Simulation summary

Formula & Symmetry & Method & Remark & M_tot [μB per formula unit] \\
\hline
orthorhombic Cr₃C₂ & - & AM05 & - & 0.00 \\
InAl2MoO6 & P-3m1 & DFT (r2SCAN) & - & 0.00 \\
MnSc₂CrN₄ & C2, #5 & HSE06+D3 & - & 0.00 \\
Li₉Mo₁₃O₂₄ & C2/m, #12 & r2SCAN+U & - & 3.00 \\
Zr2SnC MAX phase & P63/mmc & DFT (r2SCAN) & - & 0.00 \\
Ta₉Ir₈AuGa₂Ge₇ & I4̄m2, #119 & DFT (r2SCAN) & - & 0.00 \\
Co₅Sn₇ & I4mm, #107 & DFT (r2SCAN) & - & 0.00 \\
ThIrIn₅ & P4/mmm, #123 & DFT (r2SCAN) & - & 0.00 \\
PbCl₄ & C2/c, #15 & r2SCAN+rVV10 & - & 0.00 \\
BaPr₂NiO₅ & Immm, #71 & r2SCAN+U+rVV10 & 4f moments left out & 0.00 \\
Mg4TeSe3 & P3m1 & r2SCAN+rVV10 & - & 0.00 \\
Mg2FeNi3O8 & R-3m & PBE+U & another spin order may be lower & 7.99 \\
V3Mo3Ni2 & R32 & DFT (r2SCAN) & another spin order may be lower & 2.52 \\
CeSF & P6₃/mmc, #194 & DFT (LDA) & another spin order may be lower & 0.98 \\
NH4H2PBr2 & P21/m & r2SCAN+D4 & - & 0.00 \\
Ba₄ScRe₂O₁₂ & R3̄m, #166 & DFT (r2SCAN) & - & 1.00 \\
TaNbPo₄Te₂ & Amm2, #38 & r2SCAN+rVV10 & - & 0.00 \\
PtCrO₄ & Cmmm, #65 & hybrid DFT (HSE06) & - & 0.00 \\
semi-Heusler CuMnSb & - & WC & not the ground state & 4.28 \\
SmPd2P2 & I4/mmm & DFT (r2SCAN) & 4f moments left out & 0.00 \\
HgCdGeS₄ & Pc, #7 & HSE06+D3 & - & 0.00 \\
UOS & P4/nmm, #129 & DFT (PBEsol) & other calculations of this phase find no net moment & 1.91 \\
Sr₆Mg₂₃ & Fm3̄m, #225 & DFT (r2SCAN) & - & 0.00 \\
CsCrV₂O₇ & P2/c, #13 & DFT (r2SCAN) & the magnetic order is undecided & 3.00 \\
Cs₂BrCl₅ & P2/m, #10 & r2SCAN+rVV10 & - & 0.00 \\
Mn₂SiO₅ & I4₁/a, #88 & DFT (r2SCAN) & - & 0.00 \\
InGaS₂ & I4/mcm, #140 & r2SCAN+rVV10 & - & 0.00 \\
BaMgZnAs₂ & Cmme, #67 & DFT (r2SCAN) & - & 0.00 \\
NaSbTe2 & Fd-3m & DFT (r2SCAN) & - & 0.00 \\
MoO₂Cl₂ & Fmm2, #42 & DFT (r2SCAN) & - & 0.00 \\
La₂Be₄O₇ & P312, #149 & DFT (r2SCAN) & - & 0.00 \\
Cs2CrF5 & P4/mmm & DFT (r2SCAN) & - & 0.00 \\